Within DFT-r2SCAN, the indium telluride In5Te6 (C2/m) ((010)-plane biaxial strain: -3%) is found to have a longest Te bond length in the first coordination shell of 3.135 Å and an out-of-plane strain ε_⊥ for the (010) orientation of 2.594 %.